| crystal | symmetry | method | remark | mixing energy relative to Mg2Si and Mg2Ge in the Fm-3m structure [meV per atom] |
|---|---|---|---|---|
| ordered Mg2Si0.75Ge0.25 | Pm-3m | GGA-PBE | doubtful: it includes the strain energy of another functional's geometry | 0.16 |